Simulation summary

Compound & Functional & Remark & Result \\
\hline
ScCo/GaN(000$\bar{1}$) contact & r2SCAN with HSE06 band edges & this method failed its lab check & Schottky barrier to the conduction band 0.34 eV; Schottky barrier to the valence band 2.81 eV \\
B2 HoRh(110)/cubic ZnGa$_2$O$_4$(110) interface & r2SCAN+rVV10 with HSE06 band edges & this method failed a lab check: a barrier's change between two metals on one substrate; 4f levels left out & Schottky barrier to the conduction band 0.574 eV; Schottky barrier to the valence band 3.85 eV \\
fcc Au(111)/orthorhombic MgGeN$_2$(100) interface & r2SCAN+rVV10 with HSE06 band edges & this method failed a lab check: a barrier's change between two metals on one substrate & Schottky barrier to the conduction band 2.29 eV; Schottky barrier to the valence band 1.88 eV \\
fcc Al(111)/orthorhombic CaBr$_2$(110) interface & r2SCAN+rVV10 with HSE06 band edges & this method failed a lab check: a barrier's change between two metals on one substrate & Schottky barrier to the conduction band 1.63 eV; Schottky barrier to the valence band 4.25 eV \\
cubic CoSi(111)/cuprite Cu$_2$O(111) interface & r2SCAN+rVV10 with HSE06 band edges & this method failed a lab check: a barrier's change between two metals on one substrate & Schottky barrier to the conduction band 0.87 eV; Schottky barrier to the valence band 1.09 eV \\
1T'-MoTe$_2$(001)/tetragonal Sr$_4$P$_2$O(001) interface & r2SCAN+rVV10 with HSE06 band edges & this method failed a lab check: a barrier's change between two metals on one substrate & Schottky barrier to the conduction band 1.55 eV; Schottky barrier to the valence band 0.36 eV \\
Ru(0001)/AlF$_3$(01$\bar{1}$2) (rhombohedral trifluoride structure) interface & r2SCAN+rVV10 with HSE06 band edges & - & Schottky barrier to the conduction band 2.36 eV \\
Ir$_2$P/GaN(10$\bar{1}$0) contact & r2SCAN with HSE06 band edges & this method failed its lab check & Schottky barrier to the conduction band 0.67 eV; Schottky barrier to the valence band 2.49 eV \\
Cr$_3$Si/AlN(0001) contact & r2SCAN with HSE06 band edges & this method failed its lab check & Schottky barrier to the conduction band 2.10 eV; Schottky barrier to the valence band 3.51 eV \\
P63/mmc Hf(0001) on Pm-3m BaSnO3(110), fit 2 & r2SCAN+rVV10 with HSE06 band edges & this method failed a lab check: a barrier's change between two metals on one substrate & Schottky barrier to the conduction band -0.804 eV; Schottky barrier to the valence band 3.39 eV \\
AuPb$_3$/ZnO(0001) contact & r2SCAN with HSE06 band edges & this method failed its lab check & Schottky barrier to the conduction band -0.43 eV; Schottky barrier to the valence band 2.93 eV \\
NiAs-type RhTe(10$\bar{1}$0)/trirutile Bi$_2$MgO$_6$(110) interface & r2SCAN+rVV10 with HSE06 band edges & this method failed a lab check: a barrier's change between two metals on one substrate & Schottky barrier to the conduction band -0.79 eV; Schottky barrier to the valence band 1.86 eV \\
Ca$_5$Si$_3$/Si(001) contact, with segregated Sc & r2SCAN with HSE06 band edges & this method failed its lab check & Schottky barrier to the conduction band 0.07 eV; Schottky barrier to the valence band 1.05 eV \\
orthorhombic Cu$_2$GeTe$_3$(121)/hexagonal Na$_3$Sb(0001) interface, coincidence cell 2 & r2SCAN+rVV10 with HSE06 band edges & this method failed a lab check: a barrier's change between two metals on one substrate & Schottky barrier to the conduction band 0.715 eV; Schottky barrier to the valence band 0.173 eV \\
cubic Mo$_3$Ga(100)/rhombohedral Al$_2$O$_3$(01$\bar{1}$2) interface & r2SCAN+rVV10 with HSE06 band edges & this method failed a lab check: a barrier's change between two metals on one substrate & Schottky barrier to the conduction band 3.47 eV; Schottky barrier to the valence band 4.72 eV \\
Immm Nb3B4(001) on P42/mnm TiO2(100) & r2SCAN+rVV10 with HSE06 band edges & this method failed a lab check: a barrier's change between two metals on one substrate & Schottky barrier to the conduction band 0.46 eV; Schottky barrier to the valence band 2.92 eV \\
hexagonal AuSn(0001)/orthorhombic MoO$_3$(100) interface & r2SCAN+rVV10 with HSE06 band edges & this method failed a lab check: a barrier's change between two metals on one substrate & Schottky barrier to the conduction band 0.272 eV; Schottky barrier to the valence band 2.93 eV \\
V$_5$Si$_3$/SiGe(001) contact & r2SCAN with HSE06 band edges & - & Schottky barrier to the conduction band 0.68 eV; Schottky barrier to the valence band 0.36 eV \\
tetragonal Nb$_3$B$_2$(100)/zircon-type HfSiO$_4$(100) interface & r2SCAN+rVV10 with HSE06 band edges & this method failed a lab check: a barrier's change between two metals on one substrate & Schottky barrier to the conduction band 2.01 eV; Schottky barrier to the valence band 5.28 eV \\
cubic YSb(100)/cubic SiGe(110) interface & r2SCAN+rVV10 with HSE06 band edges & this method failed a lab check: a barrier's change between two metals on one substrate & Schottky barrier to the conduction band 0.755 eV; Schottky barrier to the valence band 0.253 eV \\
kagome CoSn(0001)/cubic ZrO$_2$(111) interface & r2SCAN+rVV10 with HSE06 band edges & this method failed a lab check: a barrier's change between two metals on one substrate & Schottky barrier to the conduction band 1.58 eV; Schottky barrier to the valence band 3.41 eV \\
ScSi/ZnS(110) contact & r2SCAN with HSE06 band edges & this method failed a lab check: a barrier's change between two contacts on one III–V crystal; this method failed a lab check: a barrier's change between two nitrides or other such compounds on Si or Ge & Schottky barrier to the conduction band 0.788 eV; Schottky barrier to the valence band 2.57 eV \\
Hf$_2$Au/Ge(001) contact & r2SCAN with HSE06 band edges & this method failed its lab check & Schottky barrier to the conduction band 0.57 eV; Schottky barrier to the valence band 0.08 eV \\
Fm-3m Au(111) on Cmc21 Mg2PN3(100) & r2SCAN+rVV10 with HSE06 band edges & this method failed a lab check: a barrier's change between two metals on one substrate & Schottky barrier to the conduction band 4.08 eV; Schottky barrier to the valence band 1.07 eV \\
monolayer h-BN on RuO2(110) & r2SCAN+rVV10 with HSE06 band edges & - & Schottky barrier to the conduction band 4.275 eV; Schottky barrier to the valence band 1.346 eV \\
amorphous Zr0.7Si0.3O2 on SiGe & r2SCAN with hybrid band edges & a learned potential made the glass; this method failed its lab check & conduction-edge offset (barrier for electrons) 1.697 eV; valence-edge offset (barrier for holes) 3.646 eV \\
trigonal Sb$_2$Te(0001)/cubic InAs(111)A interface & r2SCAN+rVV10 with HSE06 band edges & this method failed a lab check: a barrier's change between two metals on one substrate & Schottky barrier to the conduction band 0.12 eV; Schottky barrier to the valence band 0.17 eV \\
YAu/CdSe(000$\bar{1}$) contact & r2SCAN with HSE06 band edges & this method failed its lab check & Schottky barrier to the conduction band -0.02 eV; Schottky barrier to the valence band 1.43 eV \\
monoclinic Ta$_2$Se$_3$(10$\bar{1}$)/tetragonal HfO$_2$(100) interface & r2SCAN+rVV10 with HSE06 band edges & this method failed a lab check: a barrier's change between two metals on one substrate & Schottky barrier to the conduction band 1.90 eV; Schottky barrier to the valence band 4.40 eV \\
Fm-3m Pt(110) on P-43m Cu3TaTe4(110) & r2SCAN+rVV10 with HSE06 band edges & this method failed a lab check: a barrier's change between two metals on one substrate & Schottky barrier to the conduction band 0.712 eV; Schottky barrier to the valence band 0.920 eV \\
hexagonal SrPd$_5$(10$\bar{1}$0)/rhombohedral KNdS$_2$(0001) interface, coincidence cell 3 & r2SCAN+rVV10 with HSE06 band edges & this method failed a lab check: a barrier's change between two metals on one substrate; 4f levels left out & Schottky barrier to the conduction band 2.77 eV; Schottky barrier to the valence band 0.300 eV \\
CsCl-type ThTe(100)/enargite Cu$_3$AsS$_4$(010) interface & r2SCAN+rVV10 with HSE06 band edges & this method failed a lab check: a barrier's change between two metals on one substrate & Schottky barrier to the conduction band 0.459 eV; Schottky barrier to the valence band 0.511 eV \\